Simulation summary

Mg2SnGeP4 (I-4)
functional: r2SCAN
remark: signs depend on the cell's orientation
piezoelectric modulus e14: 0.12 C/m2
piezoelectric modulus e15: 0.02 C/m2
piezoelectric modulus e31: -0.01 C/m2
piezoelectric modulus e36: 0.14 C/m2

mercury(II) hydroxide fluoride (P2_12_12_1, No. 19)
functional: r2SCAN
remark: signs depend on the cell's orientation
piezoelectric modulus e14: 0.00 C/m2
piezoelectric modulus e25: 0.05 C/m2
piezoelectric modulus e36: 0.01 C/m2